First-principles data

compound & space group & case & method & mean linear thermal expansion coefficient from 300 to 800 K by molecular dynamics with a universal interatomic potential [10⁻⁶/K] \\
\hline
cadmium chloride (CdCl2) & Pnnm & temperature: 800 & PET-MAD & 38.4 \\